First-principles data

formula  space group  functional  result
DyCr6Ge6  Amm2  DFT (r2SCAN)  elastic stiffness constant C44 79.8 GPa; elastic stiffness constant C55 85.6 GPa; elastic stiffness constant C66 86.3 GPa
Sr2Ca3Zn4  P21/c  DFT (r2SCAN)  elastic stiffness constant C11 37.4 GPa; elastic stiffness constant C12 25.8 GPa; elastic stiffness constant C13 23.5 GPa; elastic stiffness constant C22 38.8 GPa; elastic stiffness constant C23 21.1 GPa; elastic stiffness constant C33 32.3 GPa
Sr2N2S  C2/c  DFT (r2SCAN)  elastic stiffness constant C44 29.2 GPa; elastic stiffness constant C55 35.8 GPa; elastic stiffness constant C66 52.1 GPa; elastic stiffness constant C15 3.1 GPa; elastic stiffness constant C25 -8.9 GPa; elastic stiffness constant C35 11.0 GPa
CaYCuSe2S  Cmcm  DFT (r2SCAN)  elastic stiffness constant C44 8.0 GPa; elastic stiffness constant C55 33.9 GPa; elastic stiffness constant C66 39.6 GPa
BiAuO3  Pbcm  DFT (r2SCAN)  elastic stiffness constant C11 80.8 GPa; elastic stiffness constant C12 65.8 GPa; elastic stiffness constant C13 73.2 GPa; elastic stiffness constant C22 135 GPa; elastic stiffness constant C23 77.3 GPa; elastic stiffness constant C33 251 GPa
LaCu2Sn  Pmmn  DFT (r2SCAN)  elastic stiffness constant C44 26.6 GPa; elastic stiffness constant C55 38.0 GPa; elastic stiffness constant C66 41.3 GPa
MnRh  Pm-3m  DFT (r2SCAN)  elastic stiffness constant C11 211 GPa; elastic stiffness constant C12 156 GPa; elastic stiffness constant C44 113 GPa
ZrPTe  Immm  DFT (r2SCAN)  elastic stiffness constant C11 157 GPa; elastic stiffness constant C12 29.0 GPa; elastic stiffness constant C13 60.1 GPa; elastic stiffness constant C22 110 GPa; elastic stiffness constant C23 50.2 GPa; elastic stiffness constant C33 138 GPa
GdFeB4  Pbam  DFT (r2SCAN)  elastic stiffness constant C11 493 GPa; elastic stiffness constant C12 65.5 GPa; elastic stiffness constant C13 69.3 GPa; elastic stiffness constant C22 487 GPa; elastic stiffness constant C23 74.9 GPa; elastic stiffness constant C33 348 GPa
CaAu4Ge2  C2/m  DFT (r2SCAN)  elastic stiffness constant C46 0.3 GPa
Sn4Sb3Te  Cmmm  r2SCAN+rVV10  elastic stiffness constant C11 95.0 GPa; elastic stiffness constant C12 22.3 GPa; elastic stiffness constant C13 56.1 GPa; elastic stiffness constant C22 128 GPa; elastic stiffness constant C23 19.2 GPa; elastic stiffness constant C33 97.6 GPa
NaMo6Se8  R-3  DFT (r2SCAN)  elastic stiffness constant C15 -3.6 GPa
SrTe2F10  C2/c  r2SCAN+rVV10  elastic stiffness constant C46 9.1 GPa
Ni3Ga4  Ia-3d  DFT (r2SCAN)  elastic stiffness constant C11 236 GPa; elastic stiffness constant C12 115 GPa; elastic stiffness constant C44 78.9 GPa
Sr2SnS4  Ama2  r2SCAN+rVV10  elastic stiffness constant C11 61.9 GPa; elastic stiffness constant C12 24.1 GPa; elastic stiffness constant C13 31.8 GPa; elastic stiffness constant C22 51.8 GPa; elastic stiffness constant C23 17.3 GPa; elastic stiffness constant C33 89.2 GPa
NiRh2F12  P-1  r2SCAN+U+rVV10  elastic stiffness constant C24 0.6 GPa; elastic stiffness constant C25 -1.2 GPa; elastic stiffness constant C26 -1.2 GPa; elastic stiffness constant C34 1.3 GPa; elastic stiffness constant C35 -3.4 GPa; elastic stiffness constant C36 2.9 GPa